First-principles data

Task: estimate the r²SCAN+rVV10 result for VCrAs₂O₆ (P3̄1c) (remark: the magnetic order is undecided).
Answer: μ0M 0.00 T